Calculated properties

At the r2SCAN level, RhNb (P2/m, #10) shows a unit cell volume (6 atoms) of 94.06 Å³. At the r2SCAN+rVV10 level, Cs₁₀Si₄Te₂Se (Cm, #8) shows a unit cell volume of 1516 Å³, a number of formula units Z of 2 and a volume per atom of 44.59 Å³. According to r2SCAN, Pt₂K₃O₆ (R3̄, #148) has a unit cell volume (hexagonal axes, Z = 6) of 1095 Å³. According to r2SCAN+U, Mn₈Ca₅Sr₃O₂₄ (Pmc2₁, #26) has a unit cell volume of 844.8 Å³ and a number of formula units Z of 2. According to SevenNet-0+D3(BJ) (machine-learned potential), In2GeSiO7 (Cm) has a unit cell volume of 279.4 Å³ and a number of atoms in the cell of 22. At the PET-OMAD-S (machine-learned potential) level, Ga₃Al₂Sb₂As₃ (Cm, #8) shows a unit cell volume of 499.7 Å³, a number of formula units Z of 2 and a volume per atom of 24.99 Å³. According to optPBE-vdW, RhGe₂ (Pnnm, #58) has a unit cell volume (Z = 2) of 105.5 Å³. According to r2SCAN, Pd₃NiTi₂HfAs₄ (Pm, #6) has a unit cell volume (11 atoms) of 181.9 Å³. At the r2SCAN level, BiSr₂SbO₂Te₃ (Cm, #8) shows a unit cell volume of 506.9 Å³, a number of formula units Z of 2 and a volume per atom of 28.16 Å³. According to r2SCAN, Cs3Au3P2 (R-3m) has a unit cell volume (hexagonal axes) of 783.5 Å³ and a number of formula units Z of 3. According to r2SCAN+rVV10, PdMnAs (F4̄3m, #216) has a unit cell volume of 209.8 Å³ and a number of atoms in the cell of 12. At the r2SCAN+U level, LiCrBO₄H (Cc, #9) shows a unit cell volume (32 atoms) of 241.0 Å³. According to AM05, AgCsSiF₆ (P312, #149) has a unit cell volume of 176.7 Å³ and a number of atoms in the cell of 9. At the HSE06 level, PdNb₂ (P4/nmm, #129) shows a unit cell volume of 101.1 Å³, a number of formula units Z of 2 and a volume per atom of 16.85 Å³. According to r2SCAN0, perovskite strontium stannate (Pnma, #62) has a unit cell volume of 259.2 Å³ and a number of atoms in the cell of 20. At the r2SCAN+U level, NiMgCuO₃ (Cm, #8) shows a unit cell volume of 113.6 Å³, a number of atoms in the cell of 12 and a volume per atom of 9.470 Å³. According to optB88-vdW, V₂Nb (Fd3̄m, #227) has a unit cell volume (24 atoms) of 366.1 Å³ and a volume per atom of 15.25 Å³. According to r2SCAN+rVV10, GeBN2Cl (P3) has a unit cell volume (60 atoms) of 938.4 Å³ and a volume per atom of 15.64 Å³. According to r2SCAN, Ba2TiO4 (Fddd) has a unit cell volume (Z = 8) of 1061 Å³. At the PBEsol level, Bi₃CaBaNa₂ (P2₁3, #198) shows a unit cell volume of 959.6 Å³ and a number of atoms in the cell of 28. At the GFN1-xTB (tight binding) level, Ti₃NbO₈ (P2/m, #10) shows a unit cell volume (Z = 1) of 113.7 Å³. At the r2SCAN+D3 level, post-perovskite calcium iridate shows a unit cell volume of 223.6 Å³, a number of formula units Z of 4 and a volume per atom of 11.18 Å³. According to PBE, FeMg₂Cs₂Te₄ (Ibam, #72) has a unit cell volume of 1355 Å³, a number of formula units Z of 4 and a volume per atom of 37.65 Å³. At the PBEsol level, Y₂La₄O₉ (P3̄m1, #164) shows a unit cell volume (15 atoms) of 226.1 Å³ and a volume per atom of 15.07 Å³. According to r2SCAN+D3(BJ), AgSrAs (P6̄m2, #187) has a unit cell volume of 74.27 Å³ and a number of formula units Z of 1. According to PBEsol, GaInAs₂ (P3m1, #156) has a unit cell volume of 203.7 Å³ and a number of atoms in the cell of 8. According to HISS, Ga₂Au₂CaSr (P3̄m1, #164) has a unit cell volume of 139.9 Å³ and a number of formula units Z of 1. According to r2SCAN, YMg2Ni2 (I4/mmm) has a unit cell volume of 182.5 Å³ and a number of formula units Z of 2. According to r2SCAN, Al₄Ca₃SrSi₄ (P6̄m2, #187) has a unit cell volume of 276.1 Å³, a number of atoms in the cell of 12 and a volume per atom of 23.01 Å³. At the MACE-MPA-0 (machine-learned potential) level, Zr₂Mg₂SrO₇ (Imm2, #44) shows a unit cell volume (Z = 2) of 321.5 Å³. According to r2SCAN, Ir₆Ca₄O₁₉ (I23, #197) has a unit cell volume of 747.0 Å³ and a number of formula units Z of 2. According to r2SCAN, Pd5Sn2 (P4/mmm) has a unit cell volume (7 atoms) of 121.1 Å³.